DFT results

monoclinic CaTaO2N in P21/c, monoclinic | r2SCAN meta-GGA | size of the N NMR quadrupolar coupling CQ 1.58 MHz | frequency of the uppermost N NQR line 1.35 MHz
TiFeSb in F-43m | r2SCAN meta-GGA | G-modulus 64.7 GPa | Young modulus 160 GPa | ν 0.24 | theoretical density 6.94 g/cm³ | B 102 GPa | Ranganathan–Ostoja-Starzewski anisotropy index 0.01
orthorhombic Mo2Ru2CN in Imm2, orthorhombic | DFT (PBEsol) | E_form 0.06 eV/atom
orthorhombic SmCrS3 (101) surface in Pnma, orthorhombic | r2SCAN+rVV10 | specific surface energy 0.90 J/m^2